r2SCAN gives Mg3AlSb3 in Pnma, orthorhombic a field gradient Vzz (Al) of 0.72 ×10²¹ V/m², a field gradient's asymmetry (Al) of 0.14, a quadrupole coupling size (Al) of 2.54 MHz and a highest NQR line (Al) of 0.760 MHz.

vdW-DF3-opt1 predicts that La2PbI2 in R-3m has a computed smallest direct gap of 0.396 eV.

r2SCAN gives AgTiS2 in P63/mmc, hexagonal a bulk modulus of 78 GPa.

HSEsol gives Sr4CaZn in P4/mmm, tetragonal a computed band gap of 0.00 eV.

r²SCAN+rVV10 gives zincblende MnTe a net moment of 0.00 μB/atom.

SG4 predicts that NiCo2CuSn4 in C2/m, monoclinic (at the lattice parameters of NiAu2CuSn4) has a density of states within about 0.2 eV of the Fermi level of 0.777 states/eV per atom.

HSE06 gives BiMg2SbO6 in R3, rhombohedral a computed least direct gap of 3.77 eV, a computed band gap with spin-orbit coupling of 3.36 eV and a computed least direct gap with spin-orbit coupling of 3.50 eV.

r2SCAN gives Zr2CAs in P63/mmc, hexagonal a mean Bader basin volume (Zr) of 13.0 Å³, a mean Bader basin volume (C) of 16.0 Å³ and a mean Bader basin volume (As) of 24.1 Å³.

PBEsol predicts that a (11-20)-cut slab of ScMoC2 (ca. 8 Å thick, in the ordered crystal's own setting, outermost Sc sites occupied by Lu) has a computed band gap of 0.00 eV.

r2SCAN gives YPbSnGe in Cmcm, orthorhombic a shear modulus of 34 GPa and a Young's modulus of 86 GPa.

r²SCAN+rVV10 gives the (20-1) facet of Mn2NbSe6 in C2/m, monoclinic (terminated by 2 Se, with Se beneath) a moment within spheres of topmost atoms (Mn) of 3.40 μB and a moment within spheres of topmost atoms (Nb) of 0.34 μB.

r2SCAN predicts that CsIrZnH6 in P312, trigonal has a mean Bader basin volume (Cs) of 39.9 Å³, a mean Bader basin volume (Ir) of 20.2 Å³, a mean Bader basin volume (Zn) of 12.9 Å³ and a mean Bader basin volume (H) of 7.8 Å³.

r2SCAN gives La3Pt3Al8 in C2/m, monoclinic an energy of formation of -0.86 eV/atom.

PBEsol gives BeSnPAs in Cc, monoclinic an energy of formation of -0.20 eV/atom.

r2SCAN gives ZnAl2SnN4 in I-42m, tetragonal a static permittivity of 9.5.

vdW-DF3-opt1 gives Cs2ZnSi in Cmcm, orthorhombic a mean electron mass of 0.46 m_e.

r2SCAN gives Y3RhGa3 in C2/m, monoclinic a volume of 21.9 Å³/atom.

HISS gives Au2CrO2 in P-3m1, trigonal (-0.5% (0001) biaxial strain) (remark: doubtful: the k-mesh, or the interpolation on it, may be too coarse) a net moment of 0.60 μB/atom.

rVV10 gives VTi2Se6 in R-3, rhombohedral a volume of 21.9 Å³/atom.

HSE06 predicts that Li4GdTcO6 in C2 has a computed band gap of 1.88 eV.

r²SCAN+rVV10 shifted to the HSE06 gap gives Cs3YAc2S6 in C2/m, monoclinic a refractive index at 589 nm (perpendicular to the ab plane) of 2.14, a refractive index at 589 nm (along b) of 2.21 and a refractive index at 589 nm (along a) of 2.21.

r2SCAN gives V2Ru3Ir in P2/m, monoclinic an elastic constant (C11) of 496 GPa, an elastic constant (C12) of 205 GPa, an elastic constant (C13) of 193 GPa, an elastic constant (C22) of 434 GPa, an elastic constant (C23) of 221 GPa and an elastic constant (C33) of 521 GPa.

r²SCAN+rVV10 predicts that C18H32Cl2CoN12O4 in P-1, triclinic has a distance to the next valence band of its spin of 0.06 eV and a distance to the valence top of the other spin of 0.42 eV.

r²SCAN+rVV10 gives Y8Au3Te4Se in R-3m, rhombohedral an absorption of a small sphere in water (400 to 700 nm) of 17 μm²/μm³ and an absorption of a small sphere in water (700 to 1350 nm) of 15 μm²/μm³.

r²SCAN+U predicts that KMnCl3 in Pm-3m has an energy of formation of -1.89 eV/atom. In the lab, KMnCl3 (phase not stated) shows a formation enthalpy of -223.4 kcal/mol (298 K, solution calorimetry).

r²SCAN shifted to the HSE06 gap gives La3BeAlS7 in P63, hexagonal an onset of direct absorption at 1 per μm of 3.37 eV, a computed onset above band gap of 0.36 eV, an onset of direct absorption at 10 per μm of 3.81 eV, a direct absorption at 589 nm of 0.00 per μm and an efficiency of an ideal solar cell 0.5 μm thick by direct absorption of 1.8 %.

r2SCAN gives NaGe3P3 in Pmc21, orthorhombic (for T = 600 K) a lattice thermal conductivity (a) of 4.4 W/(m K), a lattice thermal conductivity (b) of 0.44 W/(m K) and a lattice thermal conductivity (c) of 0.99 W/(m K).

r2SCAN gives a random alloy of Ru0.5Ge0.5O2 in P42/mnm an energy of formation of -1.48 eV/atom.

r2SCAN predicts that ZnBe2Te3 in Cc (at 600 K) has a frequency below which heat is carried in 100 nm grains (50%) of 61 cm-1 and a frequency below which heat is carried in 100 nm grains (90%) of 123 cm-1.

r²SCAN+rVV10 gives CuInZrTe3 in Cmcm, orthorhombic a sunlight absorbed by an opaque piece of 54 %, a daylight through a 10 nm film of 26 %, a width of hyperbolic range of 0.00 eV and a mean interband ε2 from 800 to 2500 nm of 11.

r2SCAN gives the (100) facet of pyroxene-type BiGaO3 (terminated by half a layer of O, with O and BiGa beneath, from the bulk band edges) a surface ionization energy of 5.86 eV.

r²SCAN+rVV10 gives Cm(NO3)(OH)2 in P21, monoclinic a largest spin moment within a sphere of 6.48 μB and a best other order less best altermagnet of -0.6 meV per magnetic atom.